Calculated properties

Task: estimate the r²SCAN result for ScOs2Ga (Fm-3m, cubic).
Answer: contrast of the reflectance between polarisations at 633 nm 0 points